Calculated properties

According to MACE-MPA-0 (machine-learned potential), Ti4CN3 (space group C2/m, #12) has a volume of the conventional unit cell of 154.2 Å³, a number of formula units Z of 2 and a volume per atom of 9.639 Å³.

At the r2SCAN+rVV10 level, K2CsSb (space group Fm-3m, #225) shows a volume of the conventional unit cell of 624.3 Å³ and a number of atoms in the cell of 16.

At the MEAM (force field) level, Fe (space group I4/mmm, #139) (remark: doubtful) shows a volume of the conventional unit cell (2 atoms) of 23.54 Å³.

At the r2SCAN+U level, NiCsO2 (space group P-1, #2) shows a volume of the conventional unit cell of 435.6 Å³ and a number of formula units Z of 6.

At the PET-MAD-S 1.6 (machine-learned potential) level, Zn3Sc6CdMg2 (space group Cmmm, #65) shows a volume of the conventional unit cell of 492.0 Å³ and a number of atoms in the cell of 24.

At the r2SCAN meta-GGA level, Al2Ba3Si2 (space group Immm, #71) shows a volume of the conventional unit cell of 441.7 Å³ and a number of atoms in the cell of 14.

According to BLYP, ottemannite Sn2S3 (remark: it relaxed far from the starting structure) has a volume of the conventional unit cell of 789.2 Å³ and a number of atoms in the cell of 20.

According to PET-OMAD-S (machine-learned potential), ZrTi2CuN (space group P4/mmm) has a volume of the conventional unit cell (5 atoms) of 71.42 Å³ and a volume per atom of 14.29 Å³.

At the DFT (PBE) level, BiNbLi2O6 (space group R-3, #148) shows a volume of the conventional unit cell (hexagonal axes, 30 atoms) of 347.9 Å³.

According to r2SCAN meta-GGA, Zr3Si3N8 (space group C2, #5) has a volume of the conventional unit cell (Z = 2) of 333.0 Å³ and a volume per atom of 11.89 Å³.

At the r2SCAN meta-GGA level, NiPdSi (space group F-43m, #216) shows a volume of the conventional unit cell of 172.1 Å³ and a number of atoms in the cell of 12.

At the DFT-LDA level, Al6P2As3Sb (space group P3m1, #156) shows a volume of the conventional unit cell (12 atoms) of 214.1 Å³ and a volume per atom of 17.84 Å³.